Computed values

compound & space group & theory & result \\
\hline
shandite-type In2Co3S2 & - & BLYP & cell volume V (hexagonal axes, 21 atoms) 364.2 Å³; volume per atom 17.34 Å³ \\
ZnNiSi & P4/nmm & r2SCAN & unit cell volume 79.02 Å³; number of formula units Z 2; volume per atom 13.17 Å³ \\
Au2AgPd & P-6m2 & PBE & unit-cell volume (4 atoms) 68.71 Å³ \\
WMoTiO9 & P4mm & PET-OMat-S (machine-learned potential) & volume of the unit cell (Z = 1) 172.8 Å³ \\